First-principles data

## MgCrSi2O6 in C2/c
r2SCAN+U results
average electron effective mass: 5.20 m_0

## CdIn4P4S in R3m, rhombohedral, +1% biaxial strain in the (0001) plane
PBEsol results
average electron effective mass: 0.05 m_0

## LuZnAsO in P4/nmm, tetragonal
PBEsol results
average electron effective mass: 0.26 m_0

## RbAg2FeV2O8 in P-3, trigonal
r2SCAN+U results
average electron effective mass: 5.30 m_0

## SiBiSe3 in R-3
rev-vdW-DF2 results
average electron effective mass: 0.14 m_0

## Zn2AlO2N in Cmc21
r2SCAN results
average electron effective mass: 0.28 m_0

## Li2InYSe4 in P2/m, monoclinic
r2SCAN results
average electron effective mass: 0.40 m_0

## SrZnO2 in P3121, trigonal
r2SCAN results
average electron effective mass: 0.38 m_0